According to r²SCAN+rVV10, SnAuLaTe$_{3}$ (space group P2$_{1}$/m) has a bulk modulus B of 40 GPa.
According to DFT-r2SCAN, HfLuN$_{2}$ (space group R$\bar{3}$m) has a mass per unit volume of 12.85 g/cm3, a decomposition energy (negative if stable) of -9 meV per atom, a cohesive energy of 7.10 eV atom⁻¹ and an electronic density of states at the Fermi level N(E$_{F}$) of 0.21 per eV per atom.
At the DFT-r2SCAN level, AlAgGeO$_{4}$ (space group I$\bar{4}$) shows a maximum e$_{33}$ over all directions of 0.35 C/m2, a piezoelectric coefficient d$_{33}$ maximized over crystal orientation of 5.7 pC/N, a highest piezoelectric d constant for shear deformation of 13.5 pC/N, a magnitude of d$_{h}$ of 0.0 pC/N, a highest longitudinal piezoelectric coefficient g of 92.9 mV m/N and a maximum k_t² of 1.7 %.
According to r²SCAN+rVV10, C$_{6}$H$_{16}$GaNO (space group P2$_{1}$) has a conduction-band effective mass of 1.50 mₑ.
According to DFT-r2SCAN, Ba2SrZn3F12 (space group R-3m) has a modulus of the strontium nuclear quadrupole coupling e²Qq/h of 56.3 MHz, a highest Sr NQR frequency of 9.38 MHz, an electric field gradient V$_{zz}$ at Zn of 3.40 ×10²¹ V/m², an EFG asymmetry parameter η at the Zn site of 0.27, a modulus of the zinc nuclear quadrupole coupling e²Qq/h of 10.0 MHz and a highest Zn NQR frequency of 2.97 MHz.
At the DFT-PBEsol level, Ir2SbAsSe2 (space group P21) (-0.75% uniaxial strain along [001]) shows an elastic strain energy of 0.946 meV per atom and a uniaxial stress (tension positive) of -2.178 GPa.
According to DFT-r2SCAN, CrRh3Pt12 (space group P4/mmm) has a 3d-projected electron count per Cr site in the occupied bands of 4.9, a barycentre of the filled part of the Cr 3d band referenced to the Fermi energy of -2.18 eV, a 4d-projected electron count per Rh site in the occupied bands of 8.2, a barycentre of the filled part of the Rh 4d band referenced to the Fermi energy of -2.63 eV, a 5d-projected electron count per Pt site in the occupied bands of 8.9 and a barycentre of the filled part of the Pt 5d band referenced to the Fermi energy of -3.65 eV.
At the r²SCAN+U shifted to the HSE06 gap level, K2NiF4-type FeK$_{2}$F$_{4}$ shows a n(0) of 1.45, a high-frequency dielectric constant of 2.11, an index of refraction at 589 nm of 1.46, a birefringence in the long-wavelength limit of 0.000, a double refraction for 589 nm light of 0.001 and an Abbe number V$_{d}$ of 73.
At the DFT-r2SCAN level, Pt$_{2}$Y$_{6}$AsSe$_{3}$ (space group C2/m) shows an electric field gradient V$_{zz}$ at As of 1.80 ×10²¹ V/m², an EFG asymmetry parameter η at the As site of 0.76, a modulus of the arsenic nuclear quadrupole coupling e²Qq/h of 13.5 MHz and a highest As NQR frequency of 7.38 MHz.
At the DFT-r2SCAN level, Cu$_{3}$P$_{4}$S$_{3}$Br$_{3}$ (space group Pnma) shows a formation energy relative to the convex hull of 14 meV per atom, a cohesive energy of 3.26 eV atom⁻¹ and a mass per unit volume of 3.51 g/cm3.
According to DFT-r2SCAN, YEuSi$_{2}$O$_{7}$ (space group C2) has an average Bader volume of Eu of 15.9 Å^3, an average Bader volume of Y of 13.0 Å^3, an average Bader volume of Si of 2.8 Å^3 and an average Bader volume of O of 16.0 Å^3.
According to r²SCAN with HSE06 band edges, a Se substitutional on O in monoclinic zirconia (Wyckoff position 4e (0.43, 0.17, 0.66), at the chemical potential limit most favorable to the defect) (remark: further charges may be stable) has a formation energy at the VBM for charge state +4 of -4.75 eV, a formation energy at the VBM for charge state +3 of -2.87 eV, a formation energy at the VBM for charge state +2 of -1.47 eV, a formation energy at the VBM for charge state +1 of 1.05 eV, a formation energy at the VBM for charge state 0 of 3.06 eV and a formation energy at the VBM for charge state -1 of 8.42 eV.
At the r²SCAN with HSE06 band edges level, a N substitutional on O in SnHfSi$_{2}$O$_{7}$ (space group C2) (Wyckoff position 2b at (0, 0.63, 0.5), most favourable chemical potential limit for the defect) (remark: further charges may be stable) shows a formation energy at the VBM for charge state 0 of 1.91 eV and a formation energy at the VBM for charge state -1 of 3.29 eV.
According to r²SCAN+U, Ca3ZnMnO6 (space group R-3c) (at 600 K) has a κ$_{ph}$ of 2.2 W/(m K), an isotope-pure lattice thermal conductivity (LTC) of 2.2 W/(m K), a lattice thermal conductivity κ$_{L}$ for 100 nm grains of 2.1 W/(m K), a phononic thermal diffusivity of 0.66 mm²/s, a heat capacity at constant volume (C$_{v}$) of 3.37 MJ/(m³ K) and a heat-capacity-weighted relative anharmonic linewidth (% of phonon frequency) of 7.2.
At the DFT-HSE06 level, UOS (uranium oxysulfide) (space group P4/nmm) shows a calculated band-gap energy of 0.89 eV.
At the r²SCAN+rVV10 level, Y(NH3)5(BH4)3 (space group P63) shows a conduction-band density-of-states effective mass of 6.8 mₑ, a N$_{C}$ (300 K) of 4.4e+20 cm^-3, a spacing of the two lowest CBs of 0.00 eV, an effective mass of a hole (m*$_{h}$) of 2.4 mₑ, a hole density-of-states effective mass of 4.1 mₑ and a N$_{V}$ (300 K) of 2.1e+20 cm^-3.